Simulation summary

formula, space group, case, theory, result
tetragonal Ba2YCu3O6, P4/mmm, T/K = 600, r²SCAN, a-axis lattice thermal conductivity of a single 100 nm grain 2.4 W m-1 K-1; intragranular κ_lat along the b axis (grain size 100 nm) 2.4 W m-1 K-1; c-axis lattice thermal conductivity of a single 100 nm grain 0.81 W m-1 K-1
B5 H2 In1 O10, C2, T/K = 300, r²SCAN, a-axis lattice thermal conductivity of a single 100 nm grain 9.1 W m-1 K-1; intragranular κ_lat along the b axis (grain size 100 nm) 9.2 W m-1 K-1; c-axis lattice thermal conductivity of a single 100 nm grain 7.3 W m-1 K-1
Ge1 Mn1 Sr1, P4/nmm, T/K = 300, r2SCAN+rVV10, a-axis lattice thermal conductivity of a single 100 nm grain 5.5 W m-1 K-1; intragranular κ_lat along the b axis (grain size 100 nm) 5.5 W m-1 K-1; c-axis lattice thermal conductivity of a single 100 nm grain 2.9 W m-1 K-1
La2Se3, P21/m, at 600 K, r2SCAN+rVV10, a-axis lattice thermal conductivity of a single 100 nm grain 0.96 W m-1 K-1; intragranular κ_lat along the b axis (grain size 100 nm) 1.3 W m-1 K-1; c-axis lattice thermal conductivity of a single 100 nm grain 0.80 W m-1 K-1
Li4 O7 P2, P-1, T/K = 300, r²SCAN, a-axis lattice thermal conductivity of a single 100 nm grain 3.9 W m-1 K-1; intragranular κ_lat along the b axis (grain size 100 nm) 3.5 W m-1 K-1; c-axis lattice thermal conductivity of a single 100 nm grain 3.8 W m-1 K-1
Cu1 O7 P2 Sr1, P21/c, T/K = 300, r²SCAN, a-axis lattice thermal conductivity of a single 100 nm grain 1.6 W m-1 K-1; intragranular κ_lat along the b axis (grain size 100 nm) 2.1 W m-1 K-1; c-axis lattice thermal conductivity of a single 100 nm grain 2.1 W m-1 K-1
SrRu3O9, P21/m, at 300 K, r²SCAN, a-axis lattice thermal conductivity of a single 100 nm grain 3.8 W m-1 K-1; intragranular κ_lat along the b axis (grain size 100 nm) 6.7 W m-1 K-1; c-axis lattice thermal conductivity of a single 100 nm grain 3.6 W m-1 K-1
Sb1 Si1 Te3, R-3, T/K = 600, r2SCAN+rVV10, a-axis lattice thermal conductivity of a single 100 nm grain 1.1 W m-1 K-1; intragranular κ_lat along the b axis (grain size 100 nm) 1.1 W m-1 K-1; c-axis lattice thermal conductivity of a single 100 nm grain 0.30 W m-1 K-1
Ba(SCN)Cl, P21/m, at 300 K, r²SCAN, a-axis lattice thermal conductivity of a single 100 nm grain 1.3 W m-1 K-1; c-axis lattice thermal conductivity of a single 100 nm grain 0.69 W m-1 K-1
Sr2Ca2SbAsO, I4mm, at 300 K, r2SCAN+rVV10, a-axis lattice thermal conductivity of a single 100 nm grain 3.3 W m-1 K-1; intragranular κ_lat along the b axis (grain size 100 nm) 3.3 W m-1 K-1; c-axis lattice thermal conductivity of a single 100 nm grain 1.3 W m-1 K-1
Cr2 Mn1 S1 Se3, Cm, T/K = 600, r²SCAN, a-axis lattice thermal conductivity of a single 100 nm grain 1.2 W m-1 K-1; intragranular κ_lat along the b axis (grain size 100 nm) 2.6 W m-1 K-1; c-axis lattice thermal conductivity of a single 100 nm grain 1.6 W m-1 K-1
NaNd2RuO6, P21/c, at 600 K, r²SCAN, a-axis lattice thermal conductivity of a single 100 nm grain 1.4 W m-1 K-1; intragranular κ_lat along the b axis (grain size 100 nm) 1.6 W m-1 K-1; c-axis lattice thermal conductivity of a single 100 nm grain 1.4 W m-1 K-1
β-ZrNI, -, T/K = 300, r2SCAN+rVV10, a-axis lattice thermal conductivity of a single 100 nm grain 9.4 W m-1 K-1; intragranular κ_lat along the b axis (grain size 100 nm) 9.4 W m-1 K-1; c-axis lattice thermal conductivity of a single 100 nm grain 0.50 W m-1 K-1
C2 Fe1 O6 Zn1, P-1, T/K = 300, r2SCAN+U, a-axis lattice thermal conductivity of a single 100 nm grain 4.6 W m-1 K-1; intragranular κ_lat along the b axis (grain size 100 nm) 4.7 W m-1 K-1; c-axis lattice thermal conductivity of a single 100 nm grain 4.0 W m-1 K-1
AmAsO4, I41/a, at 300 K, r²SCAN, a-axis lattice thermal conductivity of a single 100 nm grain 4.4 W m-1 K-1; intragranular κ_lat along the b axis (grain size 100 nm) 4.4 W m-1 K-1; c-axis lattice thermal conductivity of a single 100 nm grain 3.4 W m-1 K-1
Ba4Ga2Te2S5, P4/mbm, at 600 K, r2SCAN+rVV10, a-axis lattice thermal conductivity of a single 100 nm grain 0.76 W m-1 K-1; intragranular κ_lat along the b axis (grain size 100 nm) 0.76 W m-1 K-1; c-axis lattice thermal conductivity of a single 100 nm grain 0.88 W m-1 K-1